Computed values

| Compound | Symmetry | Method | Remark | Magnetic moment [μB/formula unit] |
|---|---|---|---|---|
| Cr1 Si1 | P2₁3, cubic | DFT (r2SCAN) | the magnetic order is undecided | 0.6 |
| Cr2 Hf1 N7 Ti4 | R3m, rhombohedral | DFT-PBE | another spin order may be lower | 4.54 |
| Ge63 Mo1 | P4̄3m, cubic | DFT (r2SCAN) | - | 0.00 |
| Ir1 S4 | P2₁/c, monoclinic | DFT (r2SCAN) | - | 0.00 |
| V3MoO6 | R3 | r2SCAN+rVV10 | - | 0.00 |
| K2(SH)(SeH) | Pm | r2SCAN+rVV10 | - | 0.00 |
| Ir3 Ni4 Se1 Ta2 | Immm, orthorhombic | r2SCAN+rVV10 | - | 0.00 |
| Ga3 In1 O6 | P1̄, triclinic | r2SCANh | - | 0.00 |
| Nb1 Pd3 Te3 | Pmmn, orthorhombic | r2SCAN+rVV10 | - | 0.00 |
| Ac1 Cs1 S2 | R3̄m, rhombohedral | r2SCAN+rVV10 | - | 0.00 |
| Fe1 Pd2 Pt1 | F4̄3m, cubic | DFT-PBEsol | another spin order may be lower | 3.97 |
| Ca1 Zn2 | P6/mmm, hexagonal | DFT (r2SCAN) | - | 0.00 |
| CePtSi2 | Cmcm | DFT (r2SCAN) | - | 0.00 |
| MnCo5Al4 | R-3m | DFT (r2SCAN) | the magnetic order is undecided | 0.00 |
| La1 O6 Sr2 Ta1 | P2₁, monoclinic | DFT (r2SCAN) | - | 0.00 |
| As1 Ga2 Se1 | P4/mmm, tetragonal | DFT-PBEsol | - | 0.00 |
| Cd2 F8 U1 | I4̄2m, tetragonal | r2SCAN+U | - | 2.00 |
| Co2 Ge1 Mg3 | Fd3̄m, cubic | DFT (r2SCAN) | - | 0.00 |
| Al6 Ni5 O14 | Pmma, orthorhombic | DFT (r2SCAN) | - | 0.00 |
| B2 Tc1 Ti2 | Immm, orthorhombic | DFT (r2SCAN) | - | 0.00 |
| Ag1 Cs1 F6 Ge1 | P312, trigonal | DFT (r2SCAN) | - | 0.00 |
| As1 Cu2 Li1 | F4̄3m, cubic | DFT-PBEsol | - | 0.00 |
| Mo2 Se8 V1 W1 | P3m1, trigonal | vdW-DF2 | another spin order may be lower | 0.98 |
| Al2 Co1 | P3̄m1, trigonal | DFT-PBEsol | - | 0.36 |